First-principles data

PBEsol predicts that YZn2Ge2(001) surface (Cmcm) (film thickness 6.0 Å) has a surface energy of 1.26 J/m².

r2SCAN+rVV10 gives α-SrCN2(111) surface (Pnma) a surface energy of 0.69 J/m².

HISS gives the (10-10) surface of BaZn (P63/mmc) (12.0 Å film) (remark: doubtful: it includes the strain energy of another functional's geometry) a surface energy of 0.54 J/m².

r²SCAN gives CaBe2Ge2-type BaPt2As2(112) surface a surface energy of 0.60 J/m².

r2SCAN+rVV10 predicts that LaSc2Te4(023) surface (Cmcm) has a surface energy of 0.62 J/m².

r²SCAN predicts that GeSi7(310) surface (P-43m) has a surface energy of 1.51 J/m².

r²SCAN predicts that MgTi2CN2(01-12) surface (P-3m1) has a surface energy of 1.38 J/m².

r²SCAN gives the (001) surface of Y4Fe3Al16 (P4/mmm) a surface energy of 1.41 J/m².

vdW-DF3-opt1 gives Pd2AuTe6(11-20) surface (P-31m) (film thickness 14.2 Å) (remark: doubtful: it includes the strain energy of another functional's geometry) a surface energy of 0.59 J/m².

r²SCAN gives the (116) surface of TaCuSi (I4/mmm) a surface energy of 2.03 J/m².

PET-OMat-S (machine-learned potential) gives CsFeGaF6(11-20) surface (P312) (film thickness 5.4 Å) a surface energy of 0.30 J/m².

r2SCAN+U gives the (100) surface of AgNiFe9F30 (P-1) a surface energy of 0.67 J/m².

r²SCAN predicts that pseudobrookite MgTi2O5(113) surface has a surface energy of 0.92 J/m².

r²SCAN predicts that Y2CuTe4(211) surface (Fd-3m) (remark: perhaps lowered by a distortion) has a surface energy of 0.40 J/m².

RPBE predicts that Ni2B(321) surface (I4/mcm) (non-spin-polarized) has a surface energy of 2.00 J/m².

r²SCAN predicts that L10 PdZn(100) surface (outermost layer a half-occupied layer of Zn, subsurface Pd) has a surface energy of 1.65 J/m².